Calculated properties

Formula & Symmetry & Theory & Calculated VBM–CBM gap [eV] \\
\hline
tetragonal Pt₁₄FeTi & No. 123 & r2SCAN & 0.00 \\